monoclinic LaSeO3F (P21/m) by PBEsol → unit-cell volume (Z = 2) 229.4 Å³
triclinic MnC4H4O4·4H2O (P-1) by r2SCAN+U+rVV10 → volume of the unit cell 204.2 Å³, number of atoms in the cell 25
Li2TaNbO6 (C2/m) by PBEsol → volume of the unit cell (40 atoms) 476.7 Å³, volume per atom 11.92 Å³
K2AlO2F (P-3m1) by PBEsol → cell volume (6 atoms) 75.84 Å³, volume per atom 12.64 Å³
monoclinic Ti4CoIr3Ge4 (Pm) by PET-OMat-S (machine-learned potential) → unit-cell volume 181.5 Å³, number of atoms in the cell 12, volume per atom 15.12 Å³
triclinic CdGaAlSTe3 (P1) by r²SCAN → unit-cell volume 213.2 Å³, number of formula units Z 1
monoclinic NaLi3H8O4Cl4 (C2/m) by r²SCAN → cell volume (40 atoms) 473.7 Å³
tetragonal Ru2Pt (I4/mmm) by PBEsol → volume of the conventional unit cell (Z = 2) 83.38 Å³
trigonal TiSnSi2O8 (P3) by PBE → volume of the unit cell 234.3 Å³, number of formula units Z 1
monoclinic PdNi (C2/m) by MEAM (force field) → unit-cell volume (Z = 4) 104.6 Å³
cubic K2CaPbCl6 (Fm-3m) by MACE-MPA-0 (machine-learned potential) → volume of the unit cell (Z = 4) 1373 Å³, volume per atom 34.33 Å³
hexagonal WMoSe4 (P-6m2) by rev-vdW-DF2 → unit cell volume (6 atoms) 123.3 Å³
trigonal HfW2C3 (P-3m1) by r²SCAN → cell volume V (Z = 1) 65.76 Å³, volume per atom 10.96 Å³
cubic V3Ni20P6 (Fm-3m) by r²SCAN → unit cell volume (Z = 4) 1310 Å³, volume per atom 11.29 Å³
orthorhombic Ba5Sr5Bi6 (Amm2) by r2SCAN+rVV10 → unit cell volume 1305 Å³, number of atoms in the cell 32
Heusler Rh2CuSn (Fm-3m) by PBEsol → unit-cell volume (Z = 4) 230.0 Å³
hexagonal Zr3Ti3CoSeS (P-6) by LDA → unit cell volume 142.3 Å³, number of atoms in the cell 9, volume per atom 15.81 Å³
KNaAl2S4 (I-4) by r2SCAN+rVV10 → unit cell volume 371.7 Å³, number of formula units Z 2, volume per atom 23.23 Å³
orthorhombic TiMo (Cmmm) by r²SCAN → unit cell volume (4 atoms) 63.24 Å³, volume per atom 15.81 Å³
tetragonal RhCu3Al4 (P4/mmm) by r²SCAN → unit cell volume (8 atoms) 104.1 Å³
monoclinic Mg2CuN2 (C2/m) by r²SCAN → unit cell volume 251.5 Å³, number of formula units Z 4
orthorhombic Rh3Cu4Ni (Cmmm) by SevenNet-l3i5 (machine-learned potential) → volume of the unit cell 204.6 Å³, number of atoms in the cell 16, volume per atom 12.78 Å³
Gd2Li2In (P4/mbm) by MACE-MPA-0 (machine-learned potential) → unit cell volume (10 atoms) 243.0 Å³
orthorhombic MgZn2S3 (C2221) by PBEsol → cell volume V 487.1 Å³, number of atoms in the cell 24
orthorhombic TiAl (Cmmm) by PET-OMAD-S (machine-learned potential) → unit-cell volume (Z = 2) 63.09 Å³
orthorhombic TaTiCo5Ru (Pmm2) by r²SCAN → cell volume 95.97 Å³, number of formula units Z 1, volume per atom 12.00 Å³
cubic Li3VO4 (P-43n) by r2SCAN+U → volume of the conventional unit cell (Z = 2) 163.4 Å³, volume per atom 10.21 Å³
orthorhombic Sc2Mg (Cmcm) by r2SCAN+rVV10 → cell volume (Z = 4) 285.2 Å³
rhombohedral Sn3Si4Ge7 (R3m) by LDA → unit-cell volume (hexagonal axes) 978.9 Å³, number of atoms in the cell 42
ZrSiO4 (I41/amd) by HSE06 → unit cell volume (24 atoms) 261.4 Å³
monoclinic Ag2CdSiSeS3 (Pc) by r2SCAN+rVV10 → cell volume 362.6 Å³, number of atoms in the cell 16, volume per atom 22.66 Å³
tetragonal Ti2ZnGe (I4/mmm) by LDA → volume of the unit cell (8 atoms) 115.1 Å³